Simulation summary

DFT-PBEsol gives Mg3BiAs [C2/m] a unit-cell volume (20 atoms) of 487.8 Å³.

DFT-PBEsol predicts that AlCu<sub>2</sub>GaPd<sub>2</sub>Zr<sub>2</sub> [P-4m2, no. 115] has a unit-cell volume (8 atoms) of 123.9 Å³ and a volume per atom of 15.49 Å³.

PET-OMat-S (machine-learned potential) gives MoNi<sub>2</sub>Zn [P4/mmm, no. 123] a unit-cell volume (Z = 1) of 50.33 Å³.

r2SCAN+rVV10 predicts that BaBiPdTl [Cmcm, no. 63] has a unit-cell volume of 481.6 Å³ and a number of atoms in the cell of 16.

r2SCAN-L gives full-Heusler PbPd<sub>2</sub>Sc a unit-cell volume of 297.9 Å³ and a number of formula units Z of 4.

DFT-PBE gives Pb<sub>2</sub>SSe [R-3m, no. 166] a unit-cell volume (hexagonal axes, 12 atoms) of 341.3 Å³.

DFT-r2SCAN predicts that Al<sub>5</sub>NbTaTi [P4/mmm, no. 123] has a unit-cell volume of 128.8 Å³ and a number of formula units Z of 1.

DFT-HSE06 gives WAlGe [I4mm] a unit-cell volume (Z = 2) of 89.59 Å³.

r2SCAN+rVV10 gives BaTe<sub>3</sub>Zr [P6<sub>3</sub>/mmc, no. 194] a unit-cell volume (Z = 2) of 344.8 Å³ and a volume per atom of 34.48 Å³.

SevenNet-0 (machine-learned potential) gives RbCoF3 [P4/mmm] a unit-cell volume (5 atoms) of 72.36 Å³ and a volume per atom of 14.47 Å³.

DFT-r2SCAN gives CuHoSb<sub>2</sub> [P4/nmm, no. 129] a unit-cell volume of 180.0 Å³ and a number of formula units Z of 2.

r2SCANh predicts that Ca<sub>2</sub>Fe<sub>7</sub>O<sub>11</sub> [C2/m, no. 12] has a unit-cell volume (Z = 2) of 417.6 Å³.